DFT results

largely disordered TiZr on amorphous ZrO2
functional: r2SCAN meta-GGA
remark: a learned potential made the glass
work function of the parted electrode: 3.608 eV
unrelaxed work of separation: 4.855 J/m²

largely disordered thallium gate electrode on alumina, interfacial oxygen 7 nm⁻²
functional: r2SCAN meta-GGA
remark: a learned potential made the glass
work function of the parted electrode: 4.044 eV

crystalline osmium gate electrode on zirconia
functional: r2SCAN meta-GGA
remark: a learned potential made the glass
work function of the parted electrode: 5.292 eV
unrelaxed work of separation: 1.469 J/m²

crystalline Ru3Pd gate electrode on alumina, interfacial oxygen 7 nm⁻²
functional: r2SCAN meta-GGA
remark: a learned potential made the glass
work function of the parted electrode: 6.133 eV
unrelaxed work of separation: 1.455 J/m²

crystalline Ti3Al on amorphous HfO2 with 2 O/nm² between them
functional: r2SCAN meta-GGA
remark: a learned potential made the glass
work function of the parted electrode: 4.216 eV
unrelaxed work of separation: 4.187 J/m²

HfTa gate electrode on hafnium silicate
functional: r2SCAN meta-GGA
remark: a learned potential made the glass
work function of the parted electrode: 3.499 eV
unrelaxed work of separation: 2.390 J/m²

crystalline Nb3W on amorphous HfSiO4 with 2 O/nm² between them
functional: r2SCAN meta-GGA
remark: a learned potential made the glass
work function of the parted electrode: 3.782 eV
unrelaxed work of separation: 2.173 J/m²

crystalline Hf3ZrC4 gate electrode on hafnium oxide, interfacial oxygen 4.5 nm⁻²
functional: r2SCAN meta-GGA
remark: a learned potential made the glass
work function of the parted electrode: 4.664 eV

RuSn gate electrode on alumina
functional: r2SCAN meta-GGA
remark: a learned potential made the glass
work function of the parted electrode: 4.410 eV
unrelaxed work of separation: 0.255 J/m²

NiRe gate electrode on zirconia
functional: r2SCAN meta-GGA
remark: a learned potential made the glass
work function of the parted electrode: 4.481 eV
unrelaxed work of separation: 2.218 J/m²

In3Ir gate electrode on alumina
functional: r2SCAN meta-GGA
remark: a learned potential made the glass
work function of the parted electrode: 4.014 eV
unrelaxed work of separation: 0.484 J/m²

Lu3Re gate electrode on hafnium oxide
functional: r2SCAN meta-GGA
remark: a learned potential made the glass
work function of the parted electrode: 3.09 eV
unrelaxed work of separation: 3.78 J/m²

crystalline Ir3Pt gate electrode on hafnium oxide, interfacial oxygen 4.5 nm⁻²
functional: r2SCAN meta-GGA
remark: a learned potential made the glass
work function of the parted electrode: 6.346 eV
unrelaxed work of separation: 1.843 J/m²

AgY gate electrode on zirconia
functional: r2SCAN meta-GGA
remark: a learned potential made the glass
work function of the parted electrode: 3.09 eV
unrelaxed work of separation: 3.65 J/m²

crystalline TaW gate electrode on alumina
functional: r2SCAN meta-GGA
remark: a learned potential made the glass
work function of the parted electrode: 4.791 eV
unrelaxed work of separation: 2.854 J/m²

MgTa gate electrode on hafnium silicate
functional: r2SCAN meta-GGA
remark: a learned potential made the glass
work function of the parted electrode: 3.269 eV
unrelaxed work of separation: 1.556 J/m²